rhombohedral BiI3, electrons as charge carriers / HSE06+SOC / Seebeck coefficient at 300 K (doping 1e+18 per cm³): -519 μV/K / Seebeck coefficient at 300 K (doping 1e+19 per cm³): -323 μV/K / Seebeck coefficient at 300 K (doping 1e+20 per cm³): -142 μV/K / Seebeck coefficient at 300 K (doping 1e+21 per cm³): -28 μV/K
Mg3Se2S [P-3m1, #164] / DFT (r2SCAN) / net magnetic moment: 0.0 μB per atom
Fr5AgPoO2 [P4/mmm] / r2SCAN+rVV10 / field gradient Vzz (Ag): -27.5 ×10²¹ V/m² / field gradient's asymmetry (Ag): 0.00 / field gradient Vzz (Po): 2.21 ×10²¹ V/m² / field gradient's asymmetry (Po): 0.00 / field gradient Vzz (O): 8.93 ×10²¹ V/m² / field gradient's asymmetry (O): 0.00
MgZn3Se4 [P-43m, #215] / DFT (r2SCAN) / electronic permittivity: 5.78 / ionic permittivity: 2.99 / refractive index: 2.40 / birefringence: 0.000 / reflectance below the gap: 0.170 / electronic polarisability: 27.7 Å³ per formula unit
CuBS2 [I-42d, #122], substitutional Br impurity at the S site, on 1 of 16 sublattice sites / DFT (r2SCAN) / substitution energy: 2.2 eV
hexagonal Hf5Si3(10-10)/zircon-type HfSiO4(101) stack / r2SCAN+rVV10 (remark: this method failed a lab check: work of separation) / work of separation: 2.26 J/m²
YMgZn10 [Pmmm, #47] / DFT (r2SCAN) / permittivity at 633 nm (ε1): -4.6 / permittivity at 633 nm (ε2): 29
MgHg2Se2Te [Cm] / PET-OMat-S (machine-learned potential) / bulk modulus: 39 GPa
CaMn3O6 [R3, #146] / hybrid DFT (HSE06) / density: 4.632 g/cm³ / mean distance to the nearest neighbour: 1.942 Å / lattice constant a: 5.058 Å / lattice constant c: 14.61 Å / mean distance from the Ca site to its 6 nearest neighbours: 2.329 Å
AlVO4 [C2221, #20], holes / r2SCAN+SOC / highest power factor over relaxation time (300 K): 39 ×10¹⁰ W/(m K² s) / highest power factor over relaxation time (600 K): 59 ×10¹⁰ W/(m K² s) / highest power factor over relaxation time (900 K): 64 ×10¹⁰ W/(m K² s)
Rb4CaCd3Cl12 [Im-3m, #229] / DFT (r2SCAN) / r2SCAN gap without the coupling: 3.50 eV
Pb3Bi2S6 [C2/m], at 300 K / r2SCAN+rVV10 / median speed (heat carriers along the worst direction): 0.78 km/s / median lifetime (heat carriers along the worst direction): 9.4 ps
FrRuF6 [R-3m], (11-20) surface, 4.1 Å film / DFT (r2SCAN) / surface ionization energy: 8.0 eV
RhGeRuO6 [P42nm, #102] / DFT (r2SCAN) / net magnetic moment: 0.1 μB per atom
BaIr2In8 [C2/m, #12] / DFT (r2SCAN) / electrons per atom (filled shells, In 5p): 2.0 / band centre from the Fermi level (filled shells, In 5p): -3.31 eV
Na5RuO5 [C2/m] / DFT (r2SCAN) / energy above hull: 60 meV/atom / cohesive energy: 3.82 eV/atom / density: 3.57 g/cm³
CaTiPt2Al [I-4m2] / DFT-PBEsol / bulk modulus: 119 GPa
Sr5N2Se2 [C2/m, #12] / r2SCAN+rVV10 and r2SCAN / strongest infrared line: 286 cm-1 / strongest infrared line's intensity: 1511 km/mol / total infrared intensity: 5471 km/mol / highest polar longitudinal frequency: 425 cm-1
GaPSeS3 [P1, #1] / hybrid DFT (HSE06) / electronic permittivity: 5.21 / refractive index: 2.28 / birefringence: 0.073 / reflectance below the gap: 0.153 / electronic polarisability: 20.0 Å³ per formula unit
Rb3Y2HfS6 [C2/m, #12] / r2SCAN+rVV10 / resistivity times mean free path along worst axis: 87.5 ×10⁻¹⁶ Ω m²
LiSrBS3 [Pnma], (010) surface, ending in half a plane of Li over S / DFT (r2SCAN) / filled surface states above valence top: 0.14 eV / tensile surface stress averaged over directions: 0.4 N/m
ZnAs2O4 [P42/mbc], at 600 K / DFT (r2SCAN) / lattice thermal conductivity: 1.7 W/(m K) / isotopically pure lattice thermal conductivity: 1.7 W/(m K) / lattice thermal conductivity in 100 nm grains: 1.5 W/(m K) / lattice thermal diffusivity: 0.62 mm²/s / isochoric heat capacity: 2.71 MJ/(m³ K) / heat capacity weighted anharmonic linewidth percent of frequency: 7.5
ZnHfSb [P4/nmm, #129] / DFT (r2SCAN) / lattice constant a: 4.306 Å / lattice constant c: 6.812 Å / density: 9.614 g/cm³ / mean distance to the nearest neighbour: 2.787 Å / mean distance from Sb to its 9 nearest neighbours: 2.991 Å
CTe2 [P42/mnm, #136], pressure: 2 GPa / DFT (LDA) / volume: 27 Å³ per atom